Simulation summary

## La$_2$MgIr$_5$B$_2$ (space group #127)
DFT (r2SCAN) results
first-neighbor distance r(Ir–B): 2.23 Å
first-neighbor distance r(La–B): 2.85 Å
first-neighbor distance r(Mg–Ir): 2.89 Å

## TbAgCu4 (space group F-43m), Pt substituting for Ag, 1 in 4
DFT (PBEsol) results
spin polarization around the Fermi energy: -68.87 %
total spin magnetic moment of the cell: 24.01 μB
largest on-site spin moment: 5.949 μB

## non-crystalline In-W-O (cation ratio In:W = 80:20)
r2SCAN+rVV10 results
remark: a learned potential made the glass
harmonic c$_V$ at 100 K: 0.161 J/g·K
harmonic c$_V$ at 150 K: 0.228 J/g·K
harmonic c$_V$ at 200 K: 0.279 J/g·K
harmonic c$_V$ at 250 K: 0.316 J/g·K
harmonic c$_V$ at 300 K: 0.343 J/g·K
harmonic c$_V$ at 400 K: 0.378 J/g·K

## BeHgSn$_2$As$_4$ (space group #82)
DFT (PBEsol) results
compression modulus: 61 GPa